## Ba6HgMn4O15 in R32, temperature: 300
HSE06 results
remark: without scattering by spins
HSE06 BTE lattice thermal conductivity κ$_{L}$ in the best-conducting direction at 300 K: 1.80 W/m-K
orientation-averaged phonon thermal conductivity at 300 K excluding phonon-isotope scattering (BTE with the HSE06 hybrid functional): 1.32 W/m-K
300 K lattice thermal conductivity (LTC) along a from the Peierls–Boltzmann equation using HSE06: 1.07 W/m-K
bb component of the lattice thermal conductivity tensor at 300 K (BTE with HSE06 force constants): 1.07 W/m-K
component of the lattice thermal conductivity tensor along c at 300 K (DFT-HSE06, BTE): 1.80 W/m-K

## tantalum borate in I4$_{1}$/amd, tetragonal, temperature: 300
HSE06 results
HSE06 BTE lattice thermal conductivity κ$_{L}$ in the best-conducting direction at 300 K: 55.80 W/m-K
orientation-averaged phonon thermal conductivity at 300 K excluding phonon-isotope scattering (BTE with the HSE06 hybrid functional): 48.62 W/m-K
four-phonon scattering fraction for heat-carrying phonons at 300 K (BTE, HSE06): 2.4 %
phonon mean free path at 50% cumulative lattice thermal conductivity at 300 K (BTE, HSE06): 197.3 nm
300 K lattice thermal conductivity (LTC) along a from the Peierls–Boltzmann equation using HSE06: 44.76 W/m-K
bb component of the lattice thermal conductivity tensor at 300 K (BTE with HSE06 force constants): 44.76 W/m-K